Within DFT (r2SCAN), Y3Fe2Al4 (No. 2) is found to have an E above hull of 35 meV atom⁻¹, a cohesion energy of 4.38 eV/atom, a DOS at the Fermi level of 0.63 per eV per atom, a band value of the electronic specific heat coefficient of 13.32 mJ/(mol K²) and a crystal density of 4.68 g/cm3.
Within DFT (r2SCAN), HfZr2TiN4 (P2/m) is found to have an E above hull of 60 meV atom⁻¹, a cohesion energy of 7.10 eV/atom, a DOS at the Fermi level of 0.35 per eV per atom, a band value of the electronic specific heat coefficient of 6.64 mJ/(mol K²), a crystal density of 8.51 g/cm3 and a heat of formation with spin-orbit effects included of -1.897 eV/atom.
Within DFT (r2SCAN), BaBiOsO6 (No. 149) is found to have an E above hull of 50 meV atom⁻¹, a cohesion energy of 4.91 eV/atom, a DOS at the Fermi level of 0.47 per eV per atom, a band value of the electronic specific heat coefficient of 9.99 mJ/(mol K²), a crystal density of 6.94 g/cm3 and a heat of formation with spin-orbit effects included of -1.582 eV/atom.
LaPTe (Pnma) was studied in r²SCAN+rVV10, where its E above hull equals 55 meV atom⁻¹, its cohesion energy equals 4.86 eV/atom, its DOS at the Fermi level equals 0.06 per eV per atom, its band value of the electronic specific heat coefficient equals 0.42 mJ/(mol K²), its crystal density equals 6.03 g/cm3 and its heat of formation with spin-orbit effects included equals -1.431 eV/atom.